Computed values

Crystal & Symmetry & Case & Functional & Result & expt. \\
\hline
Cl$_{2}$CrCs$_{2}$I$_{2}$ & Cmce & - & PBE & calculated density 3.76 g/cm3; formation energy with respect to competing phases 37 meV per atom; E$_{coh}$ per atom 2.92 eV atom⁻¹ & - \\
CaO$_{6}$Ti$_{2}$Zn & R3 & - & r²SCAN & calculated density 4.54 g/cm3; formation energy with respect to competing phases 55 meV per atom; E$_{coh}$ per atom 6.00 eV atom⁻¹ & - \\
AgI2O5F & Pc & - & r²SCAN & calculated density 5.11 g/cm3; formation energy with respect to competing phases 32 meV per atom; E$_{coh}$ per atom 2.72 eV atom⁻¹ & - \\
B2 MgY & Pm$\bar{3}$m & +1.6% uniaxial strain along [110] & PBEsol & calculated density 3.516 g/cm3; average nearest-neighbour interatomic distance 3.251 Å; shortest Mg–neighbor distance in the first coordination shell 3.251 Å; maximum distance from Mg to its first-shell neighbors 3.275 Å; average Poisson strain -0.416 % & - \\
AlB$_{13}$BeMg & C2/m & - & r²SCAN & calculated density 2.61 g/cm3; E$_{coh}$ per atom 5.63 eV atom⁻¹ & - \\
ordered CsCd$_{0.5}$Zn$_{1.5}$Bi$_{2}$ & Ibam & - & r2SCAN+rVV10 & calculated density 7.23 g/cm3; E$_{coh}$ per atom 2.06 eV atom⁻¹; DOS at E$_{F}$ 0.20 per eV per atom & - \\
Li$_{4}$PdPt & P6/mmm & - & PBE & calculated density 6.60 g/cm3; formation energy with respect to competing phases -2 meV per atom; E$_{coh}$ per atom 3.08 eV atom⁻¹; DOS at E$_{F}$ 0.23 per eV per atom & - \\
H$_{5}$NiTi$_{4}$ & Imm2 & - & PBEsol & calculated density 4.85 g/cm3; DOS at E$_{F}$ 0.52 per eV per atom & - \\
BrNbTe$_{4}$ & C2/c & - & r2SCAN+D4 & calculated density 6.07 g/cm3; formation energy with respect to competing phases 19 meV per atom & - \\
Br$_{6}$IrLiRb$_{2}$ & Fm$\bar{3}$m & - & r2SCAN+rVV10 & calculated density 5.01 g/cm3; E$_{coh}$ per atom 3.25 eV atom⁻¹ & - \\
Be$_{5}$ILa$_{2}$Os$_{2}$ & P$\bar{3}$m1 & - & r2SCAN+rVV10 & calculated density 7.68 g/cm3; formation energy with respect to competing phases 119 meV per atom; E$_{coh}$ per atom 5.03 eV atom⁻¹; DOS at E$_{F}$ 0.37 per eV per atom & - \\
Li$_{3}$MgNbO$_{5}$ & P$\bar{1}$ & - & r2SCAN+U & calculated density 3.87 g/cm3 & - \\
half-Heusler titanium cobalt antimonide & - & - & r²SCAN & calculated density 7.57 g/cm3; formation energy with respect to competing phases -280 meV per atom; E$_{coh}$ per atom 4.64 eV atom⁻¹ & - \\
MgRuB2 & Pnma & - & r²SCAN & calculated density 5.61 g/cm3; formation energy with respect to competing phases 69 meV per atom; E$_{coh}$ per atom 5.33 eV atom⁻¹; DOS at E$_{F}$ 0.23 per eV per atom & - \\
Ir$_{2}$Sn$_{3}$Te$_{3}$ & R$\bar{3}$ & - & r2SCAN+rVV10 & calculated density 9.04 g/cm3; formation energy with respect to competing phases 39 meV per atom; E$_{coh}$ per atom 4.55 eV atom⁻¹ & - \\
FrUTaO6 & P2/c & no spin & r²SCAN & calculated density 7.73 g/cm3 & - \\
AgF2 & C2/c & - & r²SCAN & calculated density 5.24 g/cm3; formation energy with respect to competing phases 54 meV per atom; E$_{coh}$ per atom 2.82 eV atom⁻¹ & AgF2 (orthorhombic, Pbca): density = 5.942 g/cm³ \\
SrFeH8 & Ccce & - & r²SCAN & calculated density 3.09 g/cm3; formation energy with respect to competing phases 52 meV per atom; E$_{coh}$ per atom 2.72 eV atom⁻¹ & - \\
InSnTe & R$\bar{3}$m & - & r2SCAN+rVV10 & calculated density 5.56 g/cm3; formation energy with respect to competing phases 16 meV per atom; E$_{coh}$ per atom 3.12 eV atom⁻¹ & - \\
Mg2Si & Fm-3m & -2.4% biaxial strain in the (001) plane & PBEsol & calculated density 2.096 g/cm3; average nearest-neighbour interatomic distance 2.703 Å; shortest Si–neighbor distance in the first coordination shell 2.703 Å; maximum distance from Si to its first-shell neighbors 2.703 Å; out-of-plane strain normal to (001) 1.057 % & unstrained Mg2Si (fluorite, Fm-3m): density = 1.94 g/cm³ (293 K) \\
HF (hydrogen fluoride) & Cmc2$_{1}$ & - & PBE & calculated density 1.41 g/cm3; formation energy with respect to competing phases -532 meV per atom; E$_{coh}$ per atom 3.30 eV atom⁻¹ & HF (solid, Cmc21): density = 1.658 g/cm³ (176 K) \\
Cu$_{3}$MnO$_{9}$Sr$_{4}$ & Pm$\bar{3}$n & - & r²SCAN & calculated density 5.61 g/cm3; formation energy with respect to competing phases 46 meV per atom; E$_{coh}$ per atom 4.91 eV atom⁻¹ & - \\
YSeS & P4/nmm & - & vdW-DF3-opt2 & calculated density 5.27 g/cm3; formation energy with respect to competing phases 24 meV per atom; DOS at E$_{F}$ 0.18 per eV per atom & - \\
Be$_{2}$Br$_{3}$Cl$_{2}$K & C2 & - & PBEsol & calculated density 2.97 g/cm3 & - \\